DFT results

When ScMo3B4 (space group Amm2, #38) is calculated with r²SCAN, the Sc 3d PDOS at EF (states/eV/Sc atom) is 0.30, the Mo 4d PDOS at EF (states/eV/Mo atom) is 0.70 and the B 2p PDOS at EF (states/eV/B atom) is 0.086.
When ScRh4ZnIn2 (space group P4/mmm, #123) is calculated with r²SCAN, the Sc 3d PDOS at EF (states/eV/Sc atom) is 0.16, the Rh 4d PDOS at EF (states/eV/Rh atom) is 0.19, the Zn 3d PDOS at EF (states/eV/Zn atom) is 0.010, the In 5s PDOS at EF (states/eV/In atom) is 0.024 and the In 5p PDOS at EF (states/eV/In atom) is 0.12.
When Ti3In3Al2 (space group P-62m, #189) is calculated with r²SCAN, the Ti 3d PDOS at EF (states/eV/Ti atom) is 1.34, the In 5s PDOS at EF (states/eV/In atom) is 0.018, the In 5p PDOS at EF (states/eV/In atom) is 0.12 and the Al 3p PDOS at EF (states/eV/Al atom) is 0.14.
When PaPo2 (space group Immm, #71) is calculated with r2SCAN+rVV10, the Pa 6d PDOS at EF (states/eV/Pa atom) is 0.15, the Pa 5f PDOS at EF (states/eV/Pa atom) is 1.19 and the Po 6p PDOS at EF (states/eV/Po atom) is 0.077.
When Ba6AuI3Br2 (space group C2/m, #12) is calculated with r2SCAN+rVV10, the Ba 5d PDOS at EF (states/eV/Ba atom) is 0.93, the Au 5d PDOS at EF (states/eV/Au atom) is 0.056, the I 5p PDOS at EF (states/eV/I atom) is 0.043 and the Br 4p PDOS at EF (states/eV/Br atom) is 0.044.
We ran r²SCAN on BaFeGa3 (space group Pm-3m) and found that its Ba 5d PDOS at EF (states/eV/Ba atom) is 0.57, its Fe 3d PDOS at EF (states/eV/Fe atom) is 0.50, its Ga 4s PDOS at EF (states/eV/Ga atom) is 0.007 and its Ga 4p PDOS at EF (states/eV/Ga atom) is 0.18.
When Sc2CuZn (space group P4/mmm, #123) is calculated with r²SCAN, the Sc 3d PDOS at EF (states/eV/Sc atom) is 0.86, the Cu 3d PDOS at EF (states/eV/Cu atom) is 0.13 and the Zn 3d PDOS at EF (states/eV/Zn atom) is 0.012.
When PuMgBe2H8 (space group P-3) is calculated with r²SCAN, the Pu 6d PDOS at EF (states/eV/Pu atom) is 0.21, the Pu 5f PDOS at EF (states/eV/Pu atom) is 0.26 and the H 1s PDOS at EF (states/eV/H atom) is 0.004.
We ran r²SCAN on La2YRh9 (space group R-3m, #166) and found that its La 5d PDOS at EF (states/eV/La atom) is 0.28, its La 4f PDOS at EF (states/eV/La atom) is 0.049, its Y 4d PDOS at EF (states/eV/Y atom) is 0.42 and its Rh 4d PDOS at EF (states/eV/Rh atom) is 1.08.
We ran r²SCAN on Sr2PdZn2P3 (space group P6_3/mmc, #194) and found that its Sr 4d PDOS at EF (states/eV/Sr atom) is 0.090, its Pd 4d PDOS at EF (states/eV/Pd atom) is 0.34, its Zn 3d PDOS at EF (states/eV/Zn atom) is 0.001 and its P 3p PDOS at EF (states/eV/P atom) is 0.17.
When Ba6In2NF (space group Fm-3m, #225) is calculated with r2SCAN+rVV10, the Ba 5d PDOS at EF (states/eV/Ba atom) is 0.50, the In 5s PDOS at EF (states/eV/In atom) is 0.019, the In 5p PDOS at EF (states/eV/In atom) is 1.24, the N 2p PDOS at EF (states/eV/N atom) is 0.018 and the F 2p PDOS at EF (states/eV/F atom) is 0.002.
When Fe2Ir3 (space group R-3m) is calculated with r²SCAN, the Fe 3d PDOS at EF (states/eV/Fe atom) is 0.72 and the Ir 5d PDOS at EF (states/eV/Ir atom) is 0.87.
We ran r²SCAN on Sc4RuAl3 (space group P4/mmm, #123) and found that its Sc 3d PDOS at EF (states/eV/Sc atom) is 0.46, its Ru 4d PDOS at EF (states/eV/Ru atom) is 0.11 and its Al 3p PDOS at EF (states/eV/Al atom) is 0.17.
When RhIrZnSn (space group F-43m, #216) is calculated with r²SCAN, the Rh 4d PDOS at EF (states/eV/Rh atom) is 0.88, the Ir 5d PDOS at EF (states/eV/Ir atom) is 0.59, the Zn 3d PDOS at EF (states/eV/Zn atom) is 0.006, the Sn 5s PDOS at EF (states/eV/Sn atom) is 0.043 and the Sn 5p PDOS at EF (states/eV/Sn atom) is 0.27.
We ran r²SCAN on Y3Cu8In (space group R3m, #160) and found that its Y 4d PDOS at EF (states/eV/Y atom) is 0.90, its Cu 3d PDOS at EF (states/eV/Cu atom) is 0.13, its In 5s PDOS at EF (states/eV/In atom) is 0.030 and its In 5p PDOS at EF (states/eV/In atom) is 0.35.
We ran r2SCAN+rVV10 on SnSiP (space group Cmcm, #63) and found that its Sn 5s PDOS at EF (states/eV/Sn atom) is 0.048, its Sn 5p PDOS at EF (states/eV/Sn atom) is 0.21, its Si 3p PDOS at EF (states/eV/Si atom) is 0.10 and its P 3p PDOS at EF (states/eV/P atom) is 0.031.
When Nb5Ga2Sb (space group I4/mcm, #140) is calculated with r²SCAN, the Nb 4d PDOS at EF (states/eV/Nb atom) is 0.31, the Ga 4s PDOS at EF (states/eV/Ga atom) is 0.001, the Ga 4p PDOS at EF (states/eV/Ga atom) is 0.035, the Sb 5s PDOS at EF (states/eV/Sb atom) is 0.002 and the Sb 5p PDOS at EF (states/eV/Sb atom) is 0.022.
We ran r²SCAN on Mg3Au3Al2 (space group P63/mcm) and found that its Au 5d PDOS at EF (states/eV/Au atom) is 0.059 and its Al 3p PDOS at EF (states/eV/Al atom) is 0.37.
We ran r2SCAN+rVV10 on PdSnSe4 (space group P2/m, #10) and found that its Pd 4d PDOS at EF (states/eV/Pd atom) is 0.13, its Sn 5s PDOS at EF (states/eV/Sn atom) is 0.012, its Sn 5p PDOS at EF (states/eV/Sn atom) is 0.018 and its Se 4p PDOS at EF (states/eV/Se atom) is 0.10.
When W8Mo (space group I4/mmm, #139) is calculated with r²SCAN, the W 5d PDOS at EF (states/eV/W atom) is 0.33 and the Mo 4d PDOS at EF (states/eV/Mo atom) is 0.40.
When La2PdAu2 (space group C2/m, #12) is calculated with r²SCAN, the La 5d PDOS at EF (states/eV/La atom) is 0.84, the La 4f PDOS at EF (states/eV/La atom) is 0.088, the Pd 4d PDOS at EF (states/eV/Pd atom) is 0.098 and the Au 5d PDOS at EF (states/eV/Au atom) is 0.049.
When double perovskite Ba2YReO6 is calculated with r²SCAN, the Ba 5d PDOS at EF (states/eV/Ba atom) is 0.090, the Y 4d PDOS at EF (states/eV/Y atom) is 0.052, the Re 5d PDOS at EF (states/eV/Re atom) is 2.29 and the O 2p PDOS at EF (states/eV/O atom) is 0.23.
When Y6C2I7 (space group C2/m, #12) is calculated with r2SCAN+rVV10, the Y 4d PDOS at EF (states/eV/Y atom) is 0.56, the C 2p PDOS at EF (states/eV/C atom) is 0.055 and the I 5p PDOS at EF (states/eV/I atom) is 0.045.
We ran r²SCAN on PdPt3Cu2 (space group P-3m1, #164) and found that its Pd 4d PDOS at EF (states/eV/Pd atom) is 1.30, its Pt 5d PDOS at EF (states/eV/Pt atom) is 0.81 and its Cu 3d PDOS at EF (states/eV/Cu atom) is 0.26.